With DFT (r2SCAN), we obtain for ThHf2O6 in C2/m a cell volume of 261.7 Å³, a number of formula units Z of 2 and a volume per atom of 14.54 Å³.
Calculations on In3P2As in P3m1 with DFT (PBE) yield a cell volume of 166.4 Å³ and a number of formula units Z of 1.
With PET-OMat-S (machine-learned potential), we obtain for SrPd2As2 in I4/mmm a cell volume (Z = 2) of 204.0 Å³.
Calculations on HfZr3Pd2 in P4mm with PET-OMat-S (machine-learned potential) yield a cell volume (6 atoms) of 120.0 Å³.
With PET-OMat-S (machine-learned potential), we obtain for HfFeCoGa in F-43m a cell volume of 216.5 Å³ and a number of atoms in the cell of 16.
Calculations on CsCuZrTe3 in Cmcm with DFT (r2SCAN) yield a cell volume (24 atoms) of 790.6 Å³ and a volume per atom of 32.94 Å³.
With PET-OMAD-S (machine-learned potential), we obtain for YGaN2 in P3m1 a cell volume (4 atoms) of 58.51 Å³.
With DFT (r2SCAN), we obtain for Cs2LiIrI6 in Fm-3m a cell volume of 1532 Å³ and a number of atoms in the cell of 40.